Calculated properties

| formula | space group | system | functional | remark | result |
|---|---|---|---|---|---|
| ScAuAg | I4mm | +2% uniaxial strain along [110], other dimensions held | LDA | - | density of states N(E) averaged over approximately EF ± 0.2 eV 0.371 states/eV per atom; average band velocity magnitude at EF 5.430 10⁵ m/s; strain-induced change in total energy 4.967 meV atom⁻¹; σ (uniaxial, tension positive) 4.589 GPa |
| Ta5Cr4Ni | P4/mmm | - | PBEsol | without LO-TO splitting | ω_max(Γ) 294 cm-1 |
| Zr2Ni2Zn3 | C2/m | - | r²SCAN | metallic, and in good metals electrons carry most of the heat | K/G 2.38; longitudinal wave speed cL 5.24 km/s; transverse sound velocity 2.72 km/s; average speed of sound 3.05 km/s; Debye temperature TD 366 K; minimal lattice thermal conductivity (k_min) 0.97 W/mK |
| Rb3Na(BO3)2 | P-3m1 | - | r²SCAN | - | splitting between the top valence band and the next same-spin band 0.07 eV |